Simulation summary

r2SCAN predicts that SrB₂C₂ (space group I4/mcm, No. 140) has an isochoric heat capacity (50 K) of 9.0 J/(mol K), an isochoric heat capacity (100 K) of 26.0 J/(mol K), an isochoric heat capacity (200 K) of 50.0 J/(mol K), an isochoric heat capacity (298 K) of 69.5 J/(mol K), an isochoric heat capacity (600 K) of 102.0 J/(mol K) and an isochoric heat capacity (1000 K) of 115.5 J/(mol K).
r2SCAN predicts that WMnCo (space group Imma, No. 74) has an energy above hull of 188 meV/atom, a cohesive energy of 5.25 eV/atom, a states at Fermi level of 0.57 per eV per atom, an unenhanced Sommerfeld coefficient of 4.02 mJ/(mol K²), a density of 13.22 g/cm³ and a formation energy with spin-orbit coupling of 0.071 eV/atom.
r2SCAN gives LaMg₂Ni (space group Cmcm, No. 63) an isochoric heat capacity (50 K) of 34.4 J/(mol K), an isochoric heat capacity (100 K) of 66.4 J/(mol K), an isochoric heat capacity (200 K) of 88.4 J/(mol K), an isochoric heat capacity (298 K) of 94.4 J/(mol K), an isochoric heat capacity (600 K) of 98.4 J/(mol K) and an isochoric heat capacity (1000 K) of 99.2 J/(mol K).
r2SCAN gives BaInGa2Ge (space group Imm2) an energy above hull of 71 meV/atom, a cohesive energy of 3.23 eV/atom, a states at Fermi level of 0.23 per eV per atom, an unenhanced Sommerfeld coefficient of 2.70 mJ/(mol K²) and a density of 6.25 g/cm³.
PBEsol+DMFT gives Co₃Ni₂ (space group R3̄m, No. 166) an electronic heat capacity coefficient γ of 69.70 mJ/(mol K²).
r2SCAN gives La₆RhZn (space group I4/mmm, No. 139) an energy above hull of 76 meV/atom, a cohesive energy of 4.06 eV/atom, a states at Fermi level of 0.91 per eV per atom, an unenhanced Sommerfeld coefficient of 17.20 mJ/(mol K²) and a density of 6.65 g/cm³.
r2SCAN+rVV10, harmonic, at constant volume predicts that ScZr₅CuTe₂ (space group Amm2, No. 38) (element: Te) has a harmonic heat capacity at 298 K by r2SCAN of 213.3 J/(mol K).
PBEsol+DMFT predicts that Co₂NiMgN (space group P4/mmm, No. 123) has an electronic heat capacity coefficient γ of 34.800 mJ/(mol K²).
r2SCAN predicts that LaNiSn₂ (space group Cmcm, No. 63) has an isochoric heat capacity (50 K) of 42.4 J/(mol K), an isochoric heat capacity (100 K) of 74.8 J/(mol K), an isochoric heat capacity (200 K) of 92.0 J/(mol K), an isochoric heat capacity (298 K) of 96.0 J/(mol K), an isochoric heat capacity (600 K) of 98.8 J/(mol K) and an isochoric heat capacity (1000 K) of 99.6 J/(mol K).
PBEsol+DMFT predicts that B2 zirconium cobalt (ZrCo) (space group Pm3̄m, No. 221) (remark: not the ground state) has an electronic heat capacity coefficient γ of 9.820 mJ/(mol K²).
r2SCAN+rVV10 predicts that AuGeTe (space group P1, No. 1) has an energy above hull of 115 meV/atom, a cohesive energy of 3.40 eV/atom, a states at Fermi level of 0.03 per eV per atom, an unenhanced Sommerfeld coefficient of 0.24 mJ/(mol K²), a density of 8.24 g/cm³ and a formation energy with spin-orbit coupling of 0.068 eV/atom.
PBEsol+DMFT predicts that Nd₂CuO₄ (neodymium cuprate) (space group I4/mmm, No. 139) has an electronic heat capacity coefficient γ of 3.031 mJ/(mol K²).